First-principles data

* Cs2Al2P2S [C2/m], (110) surface, film thickness 11.2 Å: DFT (r2SCAN) surface electron affinity (EA) 0.9 eV
* C10H8O6Zn [C2/c], (010) surface, top layer 2 H, then 2 O, from the bulk band edges: hybrid DFT (HSE06) surface electron affinity (EA) 3.0 eV
* SrMnSbF [P4/nmm], (110) surface, top layer half a plane of MnF, then SrSb, from the bulk band edges: DFT (r2SCAN) surface electron affinity (EA) 3.0 eV
* Y4GeO8 [Pnma], (110) surface, top layer O, then YO, O and 2 O, from the bulk band edges: DFT (r2SCAN) surface electron affinity (EA) 2.2 eV
* GeAs4Se7 [P-3m1], (10-12) surface, top layer half a plane of GeSe, then AsSe, from the bulk band edges: r2SCAN+rVV10 surface electron affinity (EA) 4.6 eV
* Sr2IrO5 [Pnma], (001) surface, top layer SrO, then 2 O, from the bulk band edges: hybrid DFT (HSE06) surface electron affinity (EA) 2.7 eV
* BiGaO3 [P21/c], (001) surface, 7.5 Å film: mBEEF surface electron affinity (EA) 2.6 eV
* C10H8Br4CdN2 [P21/c], (010) surface, top layer H, then Br, C (out of CN), half a plane of C, H, half a plane of C, half a plane of C, H, half a plane of C, N (out of CN), H and Br, from the bulk band edges: r2SCAN+rVV10 surface electron affinity (EA) 1.8 eV